Computed values

We ran r²SCAN, against HSE06's band edges on Ga on the Bi site in rhombohedral perovskite BiAlO3 and found that its defect's acceptor level, above the valence-band top is 3.08 eV and its defect's deepest level, from the nearer band edge is 1.06 eV.